Computed values

Task: estimate the r²SCAN result for ZnRu4Ti5 [P4/mmm, No. 123].
Answer: average interband contribution to Im(ε) in the 800–2500 nm range 29

Task: estimate the r²SCAN result for AuRhBa2 [P21/m, No. 11].
Answer: average interband contribution to Im(ε) in the 800–2500 nm range 24

Q: What does r²SCAN give for MgNiBi [P4/nmm]?
A: The average interband contribution to Im(ε) in the 800–2500 nm range is 17.

Task: estimate the r²SCAN result for TaNb4Rh5 [P4/mmm].
Answer: average interband contribution to Im(ε) in the 800–2500 nm range 24

Q: What does r²SCAN give for Sn3AlPt12 [P4/mmm, No. 123]?
A: The average interband contribution to Im(ε) in the 800–2500 nm range is 23.

Q: What does r²SCAN give for Zr5Si2As [I4/mcm]?
A: The average interband contribution to Im(ε) in the 800–2500 nm range is 34.

Task: estimate the r²SCAN result for Pt3Pd2Ti3 [Immm, No. 71].
Answer: average interband contribution to Im(ε) in the 800–2500 nm range 26

Q: What does r²SCAN give for Zn3PdY3Ge2 [P-62m, No. 189]?
A: The average interband contribution to Im(ε) in the 800–2500 nm range is 24.

Task: estimate the r²SCAN result for Hf3Ti2As3 [P63/mcm].
Answer: average interband contribution to Im(ε) in the 800–2500 nm range 37

Task: estimate the r²SCAN result for TiNi2Ge [P63/mmc, No. 194].
Answer: average interband contribution to Im(ε) in the 800–2500 nm range 23

Q: What does r²SCAN give for LaIrIn [P-62m]?
A: The average interband contribution to Im(ε) in the 800–2500 nm range is 39.

Task: estimate the r²SCAN result for AlInBa3Si2 [Imm2, No. 44].
Answer: average interband contribution to Im(ε) in the 800–2500 nm range 9.5

Q: What does r²SCAN give for GaZn16Y2 [R3m, No. 160]?
A: The average interband contribution to Im(ε) in the 800–2500 nm range is 47.

Q: What does r²SCAN give for Rh6HfAs4 [P-6m2, No. 187]?
A: The average interband contribution to Im(ε) in the 800–2500 nm range is 27.

Task: estimate the r²SCAN result for Rh9WV2 [R-3m, No. 166].
Answer: average interband contribution to Im(ε) in the 800–2500 nm range 52

Task: estimate the r²SCAN result for HfZrAu4 [P4/mmm].
Answer: average interband contribution to Im(ε) in the 800–2500 nm range 24

Q: What does r²SCAN give for Ga8Ag3Tb3 [Immm, No. 71]?
A: The average interband contribution to Im(ε) in the 800–2500 nm range is 38.

Q: What does r²SCAN give for TiV2Fe3 [P4/mmm]?
A: The average interband contribution to Im(ε) in the 800–2500 nm range is 31.

Q: What does r²SCAN give for Mn4WTa3 [Pmmm, No. 47]?
A: The average interband contribution to Im(ε) in the 800–2500 nm range is 18.

Task: estimate the r²SCAN result for Ir2MgLa2 [P4/mbm, No. 127].
Answer: average interband contribution to Im(ε) in the 800–2500 nm range 39

Task: estimate the r²SCAN result for ZnPt3Rh4 [C2/m, No. 12].
Answer: average interband contribution to Im(ε) in the 800–2500 nm range 102

Q: What does r²SCAN give for Au6Cu6Sc [Immm, No. 71]?
A: The average interband contribution to Im(ε) in the 800–2500 nm range is 52.

Task: estimate the r²SCAN result for Ir2Ru [Immm, No. 71].
Answer: average interband contribution to Im(ε) in the 800–2500 nm range 54

Q: What does r²SCAN give for HfZr6In5 [P2/m]?
A: The average interband contribution to Im(ε) in the 800–2500 nm range is 43.

Task: estimate the r²SCAN result for SnIn7Sr2 [P-4m2, No. 115].
Answer: average interband contribution to Im(ε) in the 800–2500 nm range 28

Q: What does r²SCAN give for RhRuY4 [I41/amd, No. 141]?
A: The average interband contribution to Im(ε) in the 800–2500 nm range is 32.

Q: What does r²SCAN give for V5As [Cmmm, No. 65]?
A: The average interband contribution to Im(ε) in the 800–2500 nm range is 51.

Q: What does r²SCAN give for Rh2La2Sb [Immm, No. 71]?
A: The average interband contribution to Im(ε) in the 800–2500 nm range is 19.

Q: What does r²SCAN give for Pd6AgSn [P4/mmm]?
A: The average interband contribution to Im(ε) in the 800–2500 nm range is 37.

Task: estimate the r²SCAN result for VCr2Mn [Immm].
Answer: average interband contribution to Im(ε) in the 800–2500 nm range 25

Q: What does r²SCAN give for AlIr2LaB [Cmcm, No. 63]?
A: The average interband contribution to Im(ε) in the 800–2500 nm range is 28.

Task: estimate the r²SCAN result for Hf2IrPt5 [Pbam].
Answer: average interband contribution to Im(ε) in the 800–2500 nm range 20